DFT results

Task: estimate the r2SCAN+rVV10 result for Gd2BiO2(001) (I4/mmm) on a BaO(100) (Fm-3m) substrate (remark: this method failed a lab check: work of separation).
Answer: work of separation 1.21 J/m²

Q: What does r2SCAN+U give for a random alloy of YTi0.625V0.375O3 in Pnma?
A: The mixing energy is -5.1 meV/atom, the interaction parameter is -0.109 eV per shared site, the net spin moment is 0.27 μB/atom, the density is 5.36 g/cm³ and the volume above Vegard's law is 0.3 %.

Task: estimate the hybrid DFT (HSE06) result for O vacancy in brookite TiO2 in Pbca (site 8c at 0.18 0.51 0.35) (remark: further charges may be stable).
Answer: transition level above valence band (+2/+1) 3.85 eV, transition level below conduction band (+2/+1) 0.02 eV, transition level above valence band (+1/0) 3.87 eV and transition level below conduction band (+1/0) 0.00 eV

Task: estimate the DFT (r2SCAN) result for NaCuO2 in C2/m (remark: without LO-TO splitting).
Answer: highest zone-center phonon frequency 675 cm-1

Q: What does DFT (r2SCAN) give for ZrTiNb2 intermetallic in P4mm, tetragonal?
A: The elastic constant (C11) is 188 GPa, the elastic constant (C12) is 84.4 GPa, the elastic constant (C13) is 94.4 GPa, the elastic constant (C33) is 160 GPa, the elastic constant (C44) is 18.7 GPa and the elastic constant (C66) is 33.6 GPa.

Task: estimate the DFT (r2SCAN) result for Li2RuF6 (lithium ruthenium fluoride) in P42/mnm, tetragonal.
Answer: highest phonon frequency 664 cm-1, highest longitudinal phonon frequency at gamma 662 cm-1, mean phonon frequency 317 cm-1, Debye temperature of the mean phonon frequency 608 K, widest phonon gap 60 cm-1 and zero point energy 59.0 meV/atom

Q: What does DFT (r2SCAN) give for CaAg3In3 intermetallic in Pmmn, orthorhombic?
A: The states at the Fermi level is 0.29 per eV per atom.

Task: estimate the GAM result for Ca2ZnO2ClBr in I4mm, tetragonal (at the lattice parameters of Sr2ZnO2ClBr).
Answer: lowest optical phonon at the zone centre (negative if imaginary) 33.49 cm⁻¹, mean electronic relative permittivity 3.559, long-wavelength refractive index (mean over directions) 1.887 and birefringence (extraordinary less ordinary index) -0.057

Q: What does r2SCAN+rVV10 give for BaSrMgAs2 (barium strontium magnesium arsenide) in Cmc21, orthorhombic (at T = 300 K)?
A: The cubic forces at classical thermal displacements percent of harmonic is 18, the four phonon percent of heat carrying phonons scattering is 5 and the tunnelling percent of conductivity is 4.

Q: What does DD-RSH-CAM give for C16Co3CrNO14 in P21/m, monoclinic?
A: The calculated smallest direct gap is 5.044 eV.

Task: estimate the DFT (r2SCAN) result for TaMo7 intermetallic in Cmmm, orthorhombic.
Answer: states at the Fermi level per eV per atom of its element (Ta 5d) 0.28 and states at the Fermi level per eV per atom of its element (Mo 4d) 0.43

Q: What does r2SCAN+rVV10 give for Ba2YSe3 (barium yttrium selenide) in C2/m, monoclinic?
A: The interband ε2 (0.5 eV) is 5.4, the interband ε2 (0.75 eV) is 1.9, the interband ε2 (1 eV) is 1.1, the interband ε2 (1.25 eV) is 0.66, the interband ε2 (1.5 eV) is 0.39 and the interband ε2 (2 eV) is 0.28.